Q: What does r²SCAN with HSE06 band edges give for boron incorporated on the nitrogen sublattice in beta-silicon nitride (site 2c at 1/3 2/3 0.25, in the growth that favours it most)?
A: The ΔE_f(q = +2) with the Fermi energy at the VBM is 1.60 eV, the ΔE_f(q = +1) with the Fermi energy at the VBM is 1.98 eV, the ΔE_f(q = 0) with the Fermi energy at the VBM is 2.97 eV, the ΔE_f(q = -1) with the Fermi energy at the VBM is 6.54 eV and the ΔE_f(q = -2) with the Fermi energy at the VBM is 11.47 eV.

Q: What does r²SCAN with HSE06 band edges give for Se vacancy in defect chalcopyrite HgAl2Se4 (I-4) (in the growth that favours it most)?
A: The ΔE_f(q = +2) with the Fermi energy at the VBM is -0.41 eV, the ΔE_f(q = 0) with the Fermi energy at the VBM is 1.69 eV, the ΔE_f(q = -1) with the Fermi energy at the VBM is 3.85 eV and the ΔE_f(q = -2) with the Fermi energy at the VBM is 6.77 eV.

Task: estimate the r²SCAN with HSE06 band edges result for fluorine incorporated on the oxygen sublattice in wolframite-type gallium tantalate (site 4g at 0.23 0.11 0.92, in the growth that favours it most).
Answer: ΔE_f(q = +1) with the Fermi energy at the VBM -3.15 eV, ΔE_f(q = 0) with the Fermi energy at the VBM 1.17 eV and ΔE_f(q = -1) with the Fermi energy at the VBM 6.12 eV

Q: What does r²SCAN+rVV10 with HSE06 band edges give for lithium incorporated on the mercury sublattice in ordered Hg₀.₇₅Cd₀.₂₅S (No. 121) (site 4d at 0 0.5 0.25, in the growth that favours it most)?
A: The ΔE_f(q = +1) with the Fermi energy at the VBM is 0.45 eV and the ΔE_f(q = -1) with the Fermi energy at the VBM is 0.83 eV.

Task: estimate the r²SCAN with HSE06 band edges result for aluminum incorporated on the zinc sublattice in Cs₃ZnH₅ (No. 140) (in equilibrium with the phases into which the crystal would decompose) (remark: further charges may be stable).
Answer: ΔE_f(q = +1) with the Fermi energy at the VBM -2.01 eV and ΔE_f(q = -1) with the Fermi energy at the VBM 4.05 eV

Q: What does r²SCAN+rVV10 with HSE06 band edges give for fluorine incorporated on the selenium sublattice in Ag₂SnSe₃ (No. 44) (site 4d at 0 0.17 0.25, in the growth that favours it most)?
A: The ΔE_f(q = +1) with the Fermi energy at the VBM is 1.08 eV, the ΔE_f(q = 0) with the Fermi energy at the VBM is 1.13 eV and the ΔE_f(q = -1) with the Fermi energy at the VBM is 1.78 eV.

Task: estimate the r²SCAN+rVV10 with HSE06 band edges result for tellurium incorporated on the antimony sublattice in KSb (No. 14) (site 4e at 0.32 0.6 0.29, in the growth that favours it most).
Answer: ΔE_f(q = +1) with the Fermi energy at the VBM 0.63 eV, ΔE_f(q = 0) with the Fermi energy at the VBM 1.18 eV, ΔE_f(q = -1) with the Fermi energy at the VBM 2.10 eV, ΔE_f(q = -2) with the Fermi energy at the VBM 3.58 eV and ΔE_f(q = -3) with the Fermi energy at the VBM 5.23 eV

Q: What does r²SCAN with HSE06 band edges give for interstitial H in Li5TlO4 (P42/nmc) (in the growth that favours it most) (remark: further charges may be stable)?
A: The ΔE_f(q = +1) with the Fermi energy at the VBM is -1.51 eV and the ΔE_f(q = -1) with the Fermi energy at the VBM is 4.50 eV.

Q: What does r²SCAN+rVV10 with HSE06 band edges give for oxygen incorporated on the tellurium sublattice in rock-salt lead(II) telluride (in the growth that favours it most)?
A: The ΔE_f(q = +2) with the Fermi energy at the VBM is 1.79 eV, the ΔE_f(q = 0) with the Fermi energy at the VBM is 0.98 eV, the ΔE_f(q = -1) with the Fermi energy at the VBM is 2.22 eV and the ΔE_f(q = -2) with the Fermi energy at the VBM is 3.02 eV.

Q: What does r²SCAN with HSE06 band edges give for nitrogen incorporated on the oxygen sublattice in SbO₂F (No. 9) (site 4a at 0.24 0.38 0.26, in equilibrium with the phases into which the crystal would decompose)?
A: The ΔE_f(q = +3) with the Fermi energy at the VBM is 0.62 eV, the ΔE_f(q = +2) with the Fermi energy at the VBM is 1.69 eV, the ΔE_f(q = 0) with the Fermi energy at the VBM is 4.98 eV and the ΔE_f(q = -1) with the Fermi energy at the VBM is 8.07 eV.

Q: What does r²SCAN with HSE06 band edges give for molybdenum incorporated on the zirconium sublattice in ferroelectric orthorhombic zirconium dioxide (in the growth that favours it most)?
A: The ΔE_f(q = -4) with the Fermi energy at the VBM is 20.01 eV.

Q: What does r²SCAN+rVV10 with HSE06 band edges give for an arsenic antisite on the aluminum site in AgAl₃As₂Te₂ (No. 115) (site 2f at 0.5 0.5 0.28, in the growth that favours it most) (remark: further charges may be stable)?
A: The ΔE_f(q = 0) with the Fermi energy at the VBM is 1.16 eV, the ΔE_f(q = -1) with the Fermi energy at the VBM is 2.43 eV and the ΔE_f(q = -2) with the Fermi energy at the VBM is 3.54 eV.

Q: What does r²SCAN+rVV10 with HSE06 band edges give for oxygen incorporated on the phosphorus sublattice in ordered InAs₀.₈₇₅P₀.₁₂₅ (No. 216) (in the growth that favours it most) (remark: further charges may be stable)?
A: The ΔE_f(q = 0) with the Fermi energy at the VBM is 1.89 eV.

Task: estimate the r²SCAN with HSE06 band edges result for lanthanum incorporated on the strontium sublattice in Sr₂RhSbO₆ (No. 14) (in the growth that favours it most).
Answer: ΔE_f(q = +1) with the Fermi energy at the VBM -1.08 eV and ΔE_f(q = 0) with the Fermi energy at the VBM 0.85 eV

Task: estimate the r²SCAN with HSE06 band edges result for magnesium incorporated on the copper sublattice in CuBeGaSe₃ (No. 8) (in the growth that favours it most).
Answer: ΔE_f(q = +1) with the Fermi energy at the VBM -0.07 eV and ΔE_f(q = -1) with the Fermi energy at the VBM 3.11 eV

Q: What does r²SCAN with HSE06 band edges give for O vacancy in Sr2PO3N (Pnma) (site 8d at 0.23 0.53 0.33, in the growth that favours it most) (remark: further charges may be stable)?
A: The ΔE_f(q = +2) with the Fermi energy at the VBM is -2.20 eV, the ΔE_f(q = +1) with the Fermi energy at the VBM is -0.85 eV, the ΔE_f(q = 0) with the Fermi energy at the VBM is 0.91 eV, the ΔE_f(q = -1) with the Fermi energy at the VBM is 5.90 eV and the ΔE_f(q = -2) with the Fermi energy at the VBM is 10.26 eV.

Task: estimate the r²SCAN with HSE06 band edges result for nitrogen incorporated on the oxygen sublattice in indium tellurate (No. 150) (site 6g at 0.09 0.21 0.22, in the growth that favours it most).
Answer: ΔE_f(q = +2) with the Fermi energy at the VBM 1.51 eV, ΔE_f(q = 0) with the Fermi energy at the VBM 3.93 eV and ΔE_f(q = -1) with the Fermi energy at the VBM 6.46 eV

Q: What does r²SCAN with HSE06 band edges give for Mg on Cu's site in BaCuSeF (P4/nmm) (in the growth that favours it most)?
A: The ΔE_f(q = +1) with the Fermi energy at the VBM is 0.76 eV, the ΔE_f(q = 0) with the Fermi energy at the VBM is 3.20 eV and the ΔE_f(q = -1) with the Fermi energy at the VBM is 5.41 eV.

Task: estimate the r²SCAN with HSE06 band edges result for silicon incorporated on the aluminum sublattice in ordered Ga₀.₁₂₅Al₀.₈₇₅N (No. 8) (site 4b at 0.25 0.25 0.5, in the growth that favours it most) (remark: further charges may be stable).
Answer: ΔE_f(q = +1) with the Fermi energy at the VBM -2.72 eV and ΔE_f(q = -1) with the Fermi energy at the VBM 8.24 eV

Task: estimate the r²SCAN with HSE06 band edges result for fluorine incorporated on the oxygen sublattice in Dy₂OS₂ (No. 62) (in the growth that favours it most) (remark: further charges may be stable).
Answer: ΔE_f(q = +1) with the Fermi energy at the VBM -2.39 eV

Task: estimate the r²SCAN+rVV10 with HSE06 band edges result for magnesium incorporated on the indium sublattice in CuInGeSe₄ (No. 82) (in the growth that favours it most).
Answer: ΔE_f(q = 0) with the Fermi energy at the VBM 1.15 eV and ΔE_f(q = -1) with the Fermi energy at the VBM 1.22 eV

Q: What does r²SCAN with HSE06 band edges give for the nitrogen self-interstitial in Ba₅Si₂N₆ (No. 19) (in equilibrium with the phases into which the crystal would decompose)?
A: The ΔE_f(q = -3) with the Fermi energy at the VBM is 7.58 eV.

Task: estimate the r²SCAN+rVV10 with HSE06 band edges result for thulium incorporated on the germanium sublattice in Cs₂RbGe₂Br₇ (No. 12) (in equilibrium with the phases into which the crystal would decompose).
Answer: ΔE_f(q = +1) with the Fermi energy at the VBM 0.32 eV, ΔE_f(q = 0) with the Fermi energy at the VBM 2.07 eV and ΔE_f(q = -1) with the Fermi energy at the VBM 4.35 eV

Q: What does r²SCAN+rVV10 with HSE06 band edges give for a sulfur vacancy in As₂SeS₂ (No. 14) (site 4e at 0.37 0.63 0.38, in the growth that favours it most) (remark: further charges may be stable)?
A: The ΔE_f(q = +2) with the Fermi energy at the VBM is 0.02 eV, the ΔE_f(q = +1) with the Fermi energy at the VBM is 0.49 eV and the ΔE_f(q = 0) with the Fermi energy at the VBM is 0.90 eV.